Calculated properties

LaPt3Ge (P4mm, no. 99) was studied in PBEsol+U, where its volume of the unit cell equals 94.35 Å³ and its number of atoms in the cell equals 5. Pb4Ga4GeS12 (P-42_1c, no. 114) was studied in r2SCAN meta-GGA, where its cell volume (42 atoms) equals 1016 Å³. CaAg2Se2 (P-3m1) was studied in vdW-DF-C09, where its unit cell volume (Z = 1) equals 113.5 Å³ and its volume per atom equals 22.71 Å³. Within DFT (PBEsol), Rh3Zn2Sb (P-3m1, no. 164) is found to have a unit-cell volume (Z = 1) of 85.98 Å³. Within PBEsol+U, NdFeSi3 (I4mm) is found to have a volume of the conventional unit cell of 161.8 Å³ and a number of formula units Z of 2. Within r2SCAN meta-GGA, Sc8C3OSe3 (R-3m, no. 166) is found to have a unit cell volume (hexagonal axes, 45 atoms) of 745.2 Å³. Within optB86b-vdW, herzenbergite (SnS) is found to have a cell volume of 195.1 Å³ and a number of formula units Z of 4. CdPdNiIn (F-43m, no. 216) was studied in LAK, where its unit cell volume equals 279.1 Å³, its number of formula units Z equals 4 and its volume per atom equals 17.45 Å³. Within r2SCAN+rVV10, Tl2Hg3Se3S (C2, no. 5) is found to have a conventional cell volume (Z = 4) of 978.8 Å³. Within r2SCAN+U, BaNi2HfO6 (Pmm2, no. 25) is found to have a conventional cell volume (Z = 8) of 972.0 Å³. InGaS3 (C2/m, no. 12) was studied in PET-MAD-S 1.6 (machine-learned potential), where its conventional cell volume equals 437.1 Å³ and its number of formula units Z equals 4. K2Mn(BO3)2 (R-3m) was studied in r2SCAN+rVV10, where its unit cell volume (hexagonal axes, 33 atoms) equals 368.6 Å³ and its volume per atom equals 11.17 Å³. Within r2SCAN meta-GGA, Tl2P2S6 (Immm, no. 71) is found to have a volume of the unit cell (Z = 2) of 511.4 Å³. TiCu7 (Fm-3m, no. 225) was studied in DFT (PBEsol), where its cell volume (32 atoms) equals 384.9 Å³. C20H16Cl4 (P-1) was studied in r2SCAN+rVV10, where its volume of the unit cell (Z = 2) equals 798.4 Å³. Within PET-OMAD-S (machine-learned potential), OsC2 (Pmmn, no. 59) is found to have a cell volume V of 67.25 Å³ and a number of formula units Z of 2.